compound  symmetry  system  functional  remark  result
Cr2O6U  No. 162  -  r2SCAN  -  avg. spin mag. moment per Cr (own + induced) 2.91 Bohr magnetons
C10H16N10S2Zn  No. 15  -  r2SCAN + spin-orbit coupling  -  r2SCAN+SOC band gap 4.75 eV
Li2Sn(OH)6·2H2O  P21/c  -  r2SCAN+rVV10  -  Vzz(Li) 0.133 ×10²¹ V/m²; (Vxx − Vyy)/Vzz at the Li site 0.07; magnitude of the Li quadrupole coupling constant 0.129 MHz; highest pure quadrupole resonance frequency of lithium 0.064 MHz; Vzz(Sn) -3.17 ×10²¹ V/m²; (Vxx − Vyy)/Vzz at the Sn site 0.94
Ca2O6PbSn  No. 14  -  AM05  -  electron band mass 0.48 mₑ
IrPd  No. 141  -  SevenNet-0 (machine-learned potential)  -  elastic constant C44 104.2 GPa; Poisson's ratio (Voigt–Reuss–Hill average) 0.395; speed of sound (longitudinal, polycrystalline) 4.217 km/s; polycrystalline transverse sound velocity 1.758 km/s; ΘD (elastic) 241.4 K
NaLi2TaO4  C2/m  -  r2SCAN  doubtful  directional harmonic mean hole mass ⟨1/mh*⟩⁻¹ 1.271 mₑ
Br8CsH2U  No. 2  -  r2SCAN+rVV10  -  energy above hull (E_hull) 0.0 meV atom⁻¹; atomization energy per atom 3.14 eV per atom; ρ_calc 4.52 g/cm^3; ΔEf with SOC -1.204 eV per atom
In16PbS16Se7  No. 5  (001) slab  r2SCAN  perhaps lowered by a distortion  surface energy per unit area 0.4 J m-2
VTeSe4  C2/m  -  r2SCAN+rVV10  -  vanadium 3d density of states at the Fermi energy per eV per vanadium atom 0.46; tellurium 5s density of states at the Fermi energy per eV per tellurium atom 0.050; tellurium 5p density of states at the Fermi energy per eV per tellurium atom 0.014; selenium 4p density of states at the Fermi energy per eV per selenium atom 0.13
BaBiCdK2Sb  No. 24  -  r2SCAN  -  polycrystalline transverse sound velocity 1.297 km/s; ΘD (elastic) 125.8 K
AlNiO4Sc  No. 74  -  r2SCAN+U  -  antiferromagnetic ordering temperature 16 K; molecular-field ordering temperature 29 K; Curie-Weiss temperature θCW -8.5 K
Li4SeO5  C2/c  interstitial O  r2SCAN with HSE06 band edges  -  ZPL energy for hole capture by the -1 charge state 2.92 eV; dFC (hole capture, initial charge state -1) 2.43 eV